| compound | space group | functional | result |
|---|---|---|---|
| CsTlGeS3 | P-1 | r2SCAN+rVV10 shifted to the HSE06 gap | refractive index extrapolated to infinite wavelength 2.26; high-frequency relative permittivity 5.09; n at 589 nm 2.40; long-wavelength birefringence 0.185; optical anisotropy Δn (589 nm) 0.224; reciprocal dispersive power 11 |
| LuNaAs2O7 | C2 | r2SCAN shifted to the HSE06 gap | refractive index extrapolated to infinite wavelength 1.70; high-frequency relative permittivity 2.89; n at 589 nm 1.72; long-wavelength birefringence 0.022; optical anisotropy Δn (589 nm) 0.021; reciprocal dispersive power 53 |
| FeGeOS | P212121 | r2SCAN shifted to the HSE06 gap | refractive index extrapolated to infinite wavelength 2.41; high-frequency relative permittivity 5.79; n at 589 nm 2.64; long-wavelength birefringence 0.162; optical anisotropy Δn (589 nm) 0.220; direct optical absorption onset E_onset at 1 μm⁻¹ 2.37 eV |
| Cs3OCl | Pnma | r2SCAN+rVV10 shifted to the HSE06 gap | refractive index extrapolated to infinite wavelength 1.80; high-frequency relative permittivity 3.25; n at 589 nm 1.86; long-wavelength birefringence 0.028; optical anisotropy Δn (589 nm) 0.035; reciprocal dispersive power 19 |